Computed values

Within r2SCAN meta-GGA, Cu2MgSiSeS3 (space group Cm, monoclinic) is found to have a cell volume of 309.0 Å³, a number of formula units Z of 2 and a volume per atom of 19.31 Å³.